First-principles data

Calculations on AlGa3InSb5 (space group Imm2, no. 44) with SevenNet-0 (machine-learned potential) yield a unit-cell volume of 627.3 Å³ and a number of formula units Z of 2.
With DFT-PBEsol, we obtain for MoWN2 (space group P-3m1, no. 164) (remark: doubtful: the cells may differ in a second way, such as a distortion that only some of them made, so their differences needn't come from the stated change) a unit-cell volume of 39.44 Å³ and a number of formula units Z of 1.
With DFT-r2SCAN, we obtain for RuAs4 (space group C2/m, no. 12) a unit-cell volume of 195.3 Å³ and a number of formula units Z of 2.
Calculations on Ca3Ge2 (space group R-3, no. 148) with DFT-r2SCAN yield a unit-cell volume (hexagonal axes) of 1257 Å³ and a number of atoms in the cell of 45.
Calculations on BeCsCl3 (space group C2/m, no. 12) with DFT-r2SCAN yield a unit-cell volume of 577.4 Å³, a number of atoms in the cell of 20 and a volume per atom of 28.87 Å³.
With DFT (LDA), we obtain for ordered LiMg0.5Zn0.5Bi (space group P-4m2, no. 115) a unit-cell volume of 139.7 Å³, a number of atoms in the cell of 6 and a volume per atom of 23.28 Å³.
Calculations on Sc2Te3 (space group Fddd, no. 70) with r2SCAN+rVV10 yield a unit-cell volume (80 atoms) of 2376 Å³.
Calculations on PdCs2IClBr2 (space group Pm, no. 6) with PET-OMat-S (machine-learned potential) yield a unit-cell volume of 316.2 Å³, a number of atoms in the cell of 7 and a volume per atom of 45.17 Å³.
With WC, we obtain for AgCaTe2 (space group P4/mmm, no. 123) a unit-cell volume (Z = 1) of 110.8 Å³.
Calculations on NaAcGeS4 (space group P21) with DFT-r2SCAN yield a unit-cell volume of 393.3 Å³ and a number of atoms in the cell of 14.
With SevenNet-l3i5 (machine-learned potential), we obtain for Pt2SnBi (space group P-6m2) a unit-cell volume (4 atoms) of 89.94 Å³ and a volume per atom of 22.49 Å³.
Calculations on Al6CuPt2Ti3 (space group Imm2, no. 44) with DFT (LDA) yield a unit-cell volume (24 atoms) of 349.0 Å³.